According to r2SCAN+rVV10, Al2NbVTe6 (space group P-1) has a unit cell volume of 1128 Å³, a number of atoms in the cell of 40 and a volume per atom of 28.20 Å³.